Calculated properties

monoclinic Au3Br3Cs3KRb2 in Cm, no. 8
functional: DFT-PBEsol
volume of the unit cell: 1014 Å³
number of atoms in the cell: 24

hexagonal IrPY in P63/mmc, no. 194
functional: DFT-r2SCAN
volume of the unit cell (Z = 2): 113.3 Å³

monoclinic S4SnZr in P2/m, no. 10
functional: DFT (LDA)
conventional cell volume: 127.4 Å³
number of formula units Z: 1

orthorhombic B2Fe2Ni in Immm, no. 71
functional: MACE-MPA-0 (machine-learned potential)
volume of the unit cell (Z = 2): 87.03 Å³

KLi2Sb in R-3m
functional: DFT-PBEsol
unit cell volume (hexagonal axes): 325.9 Å³
number of atoms in the cell: 12

tetragonal Mo3Nb5 in P4/mmm, no. 123
functional: DFT-PBEsol
unit cell volume (Z = 1): 132.6 Å³
volume per atom: 16.58 Å³

cubic GaSn3 in Fm-3m, no. 225
functional: CHGNet 0.3.0 (machine-learned potential)
cell volume (16 atoms): 409.5 Å³

Na2BaSi2O6 in P21
functional: DFT-r2SCAN
unit cell volume (Z = 2): 309.3 Å³
volume per atom: 14.06 Å³

cubic CdLa2Si in Fm-3m, no. 225
functional: DFT-r2SCAN
conventional cell volume (16 atoms): 440.9 Å³
volume per atom: 27.55 Å³

monoclinic H8N2Si2 in P21/c, no. 14
functional: r²SCAN+D3(BJ)
unit cell volume (24 atoms): 243.3 Å³

monoclinic Ni3Ru4 in C2/m, no. 12
functional: DFT-PBEsol
unit cell volume (Z = 2): 170.1 Å³
volume per atom: 12.15 Å³

tetragonal EuIO4Sc2 in P4/mmm, no. 123
functional: LDA+U
conventional cell volume: 124.1 Å³
number of atoms in the cell: 8

YCo2GaC in Cmcm
functional: DFT-r2SCAN
cell volume V (Z = 4): 273.6 Å³

hexagonal As4C2CdGe in P-6m2, no. 187
functional: DFT-PBEsol
cell volume (Z = 1): 131.5 Å³

Tl2ClI in Amm2
functional: DFT (LDA)
cell volume: 252.4 Å³
number of formula units Z: 2

tetragonal AsBaSbZn2 in P4/nmm, no. 129
functional: DFT-PBEsol
unit-cell volume: 235.8 Å³
number of atoms in the cell: 10

cubic GeIrMo in F-43m, no. 216
functional: DFT-HSE06
cell volume: 202.7 Å³
number of formula units Z: 4

Ba2HfReN5 in Pnma
functional: DFT-r2SCAN
volume of the conventional unit cell (72 atoms): 1204 Å³

triclinic C14H14N4O4 in P-1, no. 2
functional: rVV10
cell volume (36 atoms): 331.8 Å³
volume per atom: 9.216 Å³

rhombohedral CdMgSe2 in R3m, no. 160
functional: optPBE-vdW
unit cell volume (hexagonal axes): 684.6 Å³
number of atoms in the cell: 24

orthorhombic F4Li2Ni in Imma, no. 74
functional: DFT-PBE
unit cell volume (28 atoms): 297.1 Å³

monoclinic O8Si3Ti in C2/m, no. 12
functional: DFT-PBEsol
conventional cell volume: 203.3 Å³
number of atoms in the cell: 24

tetragonal AlPtSr in P4/nmm, no. 129
functional: DFT-r2SCAN
unit cell volume: 140.8 Å³
number of atoms in the cell: 6
volume per atom: 23.47 Å³

tetragonal AlAu2Cu5 in I4/mmm, no. 139
functional: vdW-DF3-opt2
conventional cell volume (Z = 2): 213.9 Å³